We ran r²SCAN on rhombohedral Cu₂MgP₂S₆ (R3) and found that its cell volume (hexagonal axes, Z = 3) is 668.2 Å³ and its volume per atom is 20.25 Å³.

We ran r²SCAN on CuIrO4 (Cmmm) and found that its cell volume (12 atoms) is 122.6 Å³.

When cubic Ni₂GaO₄ (Fd3̄m) is calculated with r²SCAN, the cell volume is 551.6 Å³ and the number of formula units Z is 8.

We ran PBE on cubic Ba₂TiRuO₆ (Fm3̄m) and found that its cell volume is 521.0 Å³, its number of atoms in the cell is 40 and its volume per atom is 13.03 Å³.

We ran r²SCAN on MgZnW2N4 (P-3m1) and found that its cell volume (8 atoms) is 78.00 Å³ and its volume per atom is 9.750 Å³.

We ran SevenNet-0 (machine-learned potential) on orthorhombic chromium orthovanadate (CrVO₄) (Cmmm) and found that its cell volume (Z = 2) is 123.1 Å³ and its volume per atom is 10.26 Å³.

We ran PBEsol on cubic Li₂IrSi (F4̄3m) and found that its cell volume is 192.0 Å³ and its number of atoms in the cell is 16.

We ran r²SCAN+D3(BJ) on triclinic C₁₆H₂₂Se₈ (P1̄) and found that its cell volume (46 atoms) is 592.6 Å³.

When rhombohedral Sr₂SeBr₂ (R3̄m) is calculated with rVV10, the cell volume (hexagonal axes, Z = 3) is 512.6 Å³.

We ran PBE+D3(BJ) on ReSTe (R3m) and found that its cell volume (hexagonal axes) is 181.0 Å³ and its number of formula units Z is 3.

We ran PBEsol on vacancy-ordered double perovskite caesium hexachloroplatinate (Fm3̄m) and found that its cell volume (Z = 4) is 1055 Å³.

We ran PET-OMat-S (machine-learned potential) on VHg5Ag2 (I4/mmm) and found that its cell volume (Z = 2) is 331.4 Å³.

We ran PBEsol on Hf2ZrNbO8 (Amm2) and found that its cell volume (24 atoms) is 258.1 Å³.

We ran r²SCAN on orthorhombic La₂Ni₂O₅ (Pbam) and found that its cell volume (Z = 2) is 215.0 Å³.

When cubic MnNi₄Pd (F4̄3m) is calculated with r²SCAN, the cell volume is 289.0 Å³ and the number of atoms in the cell is 24.

We ran r²SCAN-L on tetragonal LaCoAl₆ (P4/mmm) and found that its cell volume is 146.6 Å³ and its number of formula units Z is 1.

When monoclinic Sc₂InBN₄ (Pm) is calculated with r²SCAN, the cell volume (Z = 1) is 99.19 Å³.

When cubic YAg₄In (F4̄3m) is calculated with r²SCAN, the cell volume is 479.8 Å³ and the number of atoms in the cell is 24.

We ran PBEsol on hexagonal Sr₂Tl₃Pb₃ (P6̄m2) and found that its cell volume (8 atoms) is 238.2 Å³.

When hexagonal SrIr₃GaSi (P6̄m2) is calculated with r²SCAN, the cell volume is 103.7 Å³, the number of formula units Z is 1 and the volume per atom is 17.28 Å³.

We ran PBEsol on RuIrAgTi (P3m1) and found that its cell volume (4 atoms) is 59.55 Å³.

When Sn3Ge12Si (R3m) is calculated with PBEsol, the cell volume (hexagonal axes) is 1191 Å³ and the number of formula units Z is 3.

We ran PET-OMAD-S (machine-learned potential) on tetragonal V₅Ge₃ (I4/mcm) and found that its cell volume is 428.0 Å³ and its number of formula units Z is 4.

When hexagonal WMoSe₄ (P6̄m2) is calculated with PBE+D3(BJ), the cell volume is 118.8 Å³, the number of formula units Z is 1 and the volume per atom is 19.79 Å³.